ordered GaSe0.5S0.5 (R3m) by r2SCAN+D3(BJ) -> volume of the conventional unit cell (hexagonal axes) 275.2 Å³, number of atoms in the cell 12
Ir3Si (I4/mcm) by GGA-PBEsol -> unit cell volume (16 atoms) 217.3 Å³